Computed values

1. MgZnO2 (space group P4/mmm): DFT-PBE unit cell volume 39.65 Å³, number of formula units Z 1
2. nickel(II) tungstate (space group P2/c): DFT-PBEsol unit cell volume (12 atoms) 125.1 Å³